Crystal & Symmetry & Case & Method & Remark & Result \\
\hline
B$_{7}$O$_{2}$N$_{5}$F$_{2}$ & No. 4 & - & r2SCAN+rVV10 & - & formation enthalpy -1.91 eV atom⁻¹ \\
ordered In$_{0.25}$Ga$_{0.75}$N & No. 215 & point defect Fe$_{\mathrm{Ga}}$, reservoirs: phases into which the host would decompose & r2SCAN with HSE06 band edges & - & formation energy for E$_{F}$ in the middle of the band gap 0.48 eV \\
Tl$_{4}$Y$_{3}$InS$_{8}$ & No. 166 & - & r2SCAN+rVV10 & - & EFG V$_{zz}$ (Y) 2.10 ×10²¹ V/m²; Y-site field-gradient asymmetry parameter 0.13; EFG V$_{zz}$ (In) 0.32 ×10²¹ V/m²; In-site field-gradient asymmetry parameter 0.00; absolute value of the nuclear quadrupole coupling constant of indium 5.95 MHz; highest ν$_{NQR}$(In) 0.991 MHz \\
C10H7F3O3 & P-1 & - & r2SCAN+rVV10 & - & 2p orbital population per C atom (occupied states) 2.5; C 2p-band center vs. VBM (occupied states) -5.12 eV; 1s orbital population per H atom (occupied states) 0.6; H 1s-band center vs. VBM (occupied states) -5.59 eV; 2p orbital population per O atom (occupied states) 4.6; O 2p-band center vs. VBM (occupied states) -4.11 eV \\
chalcopyrite AgInSe2 & I-42d & - & a fit to the RPA's screening (on r2SCAN's bands) & - & inverse screening length μ 1.17 Å⁻¹ \\
ordered Zn$_{0.75}$Cd$_{0.25}$Te & No. 215 & - & PBEsol & - & volume per atom 29.4 Å³ per atom \\
VCoRuZn & No. 216 & - & r2SCAN & - & magnetization M 0.00 Bohr magnetons per atom \\
Cs$_{2}$Ni$_{2}$RhS$_{4}$ & No. 69 & - & r2SCAN+rVV10 & - & average Cs Bader charge 0.79 e; average Ni Bader charge 0.51 e; average Rh Bader charge 0.29 e; average S Bader charge -0.72 e \\
LaYPd$_{4}$Ga$_{2}$ & No. 26 & - & r2SCAN & - & shortest Pd–Ga distance 2.55 Å; shortest Y–Pd distance 2.99 Å; shortest La–Ga distance 3.07 Å \\
hollandite-type KMn$_{6}$O$_{12}$ & No. 87 & - & r2SCAN+U, with HSE06's ε∞ & - & highest zone-centre vibrational frequency including the LO shift 801 1/cm \\
Cs$_{3}$CdBr$_{5}$ & No. 140 & conduction-band electrons & r2SCAN + spin-orbit coupling & - & Seebeck coefficient at 300 K and a carrier concentration of 1e+18 cm⁻³ -405 μV/K; Seebeck coefficient at 300 K and a carrier concentration of 1e+19 cm⁻³ -214 μV/K; Seebeck coefficient at 300 K and a carrier concentration of 1e+20 cm⁻³ -70 μV/K \\
Mg2Al2Se4S & P-3m1 & at 300 K & r2SCAN+rVV10 & - & frequency ω at which the normalized cumulative κ$_{L}$ of 100 nm grains reaches 50% 83 1/cm; frequency ω at which the normalized cumulative κ$_{L}$ of 100 nm grains reaches 90% 140 1/cm \\
tin(IV) oxide & No. 62 & - & r2SCAN & - & ω$_{max}$(Γ) of the simulation cell 651.9 1/cm \\
platinum(IV) fluoride & No. 43 & - & r2SCAN & signs depend on the cell's orientation & NLO coefficient d31 -14.8 pm/V; NLO coefficient d32 -12.0 pm/V; NLO coefficient d33 0.83 pm/V \\
70.5ZrO$_{2}$·13.6Ta$_{2}$O$_{5}$·15.9HfO$_{2}$ glass & - & - & r2SCAN+rVV10 & a learned potential made the glass; this method failed its lab check; its conductivities tend to be low & diffuson thermal conductivity (Allen-Feldman) at 300 K 0.927 W/m·K; thermal diffusivity α at 300 K 0.371 mm²/s \\
Ca$_{4}$SnS$_{5}$ & No. 79 & conduction-band electrons & r2SCAN + spin-orbit coupling & - & maximum power factor per unit relaxation time (PF/τ) at 300 K 31 ×10¹⁰ W/(m K² s); maximum power factor per unit relaxation time (PF/τ) at 600 K 73 ×10¹⁰ W/(m K² s); maximum power factor per unit relaxation time (PF/τ) at 900 K 110 ×10¹⁰ W/(m K² s) \\
Y$_{3}$Au$_{3}$Sb$_{4}$ & No. 220 & point defect Ba$_{\mathrm{Au}}$, at the defect's most favorable μ limit & r2SCAN with HSE06 band edges & further charges may be stable & energy of formation for net charge +1 with the electron chemical potential at the VBM 5.82 eV; energy of formation for net charge 0 with the electron chemical potential at the VBM 6.78 eV; energy of formation for net charge -1 with the electron chemical potential at the VBM 7.90 eV \\
MgNiO$_{2}$ & No. 166 & - & r2SCAN+U & - & elastic tensor component C$_{11}$ 355 GPa; elastic tensor component C$_{12}$ 109 GPa; elastic tensor component C$_{13}$ 108 GPa; elastic tensor component C$_{33}$ 341 GPa; elastic tensor component C$_{44}$ 120 GPa; elastic tensor component C$_{14}$ -1.4 GPa \\
Sc9In2Al & P4/mmm & - & r2SCAN & - & normalized volume derivative of the magnetic moment, (V/M)(dM/dV) 0.28; bulk modulus 65.7 GPa \\
Fddd Ag2SO4(011) on P213 ZrOS(110) & - & - & r2SCAN+rVV10 & - & work of interfacial separation 1.26 J m⁻²; minimum distance across the interface d$_{min}$ 2.19 Å; interfacial dipole -0.82 eV \\
Bi$_{2}$MgO$_{5}$ & No. 61 & - & HSE06 & - & computed energy gap 1.66 eV \\
ScPtSn & No. 190 & - & r2SCAN & - & N(E$_{F}$) including spin-orbit coupling 0.36 per eV per atom \\
Nb$_{4}$FeC$_{2}$ & No. 63 & - & r2SCAN & - & ħω_p 2.89 eV; RMS Fermi velocity 3.17 ×10⁵ m/s; figure of merit ρ$_{0λ}$ 20.6 ×10⁻¹⁶ Ω m²; minimum plasma energy ħω_p 2.53 eV; maximum plasma frequency 3.24 eV; resistivity–mean free path product along the best axis 16.6 ×10⁻¹⁶ Ω m² \\
RuSbS & P21/c & (001) surface, ending in Sb over S, from the bulk band edges & r2SCAN & - & surface electron affinity (EA) 3.88 eV \\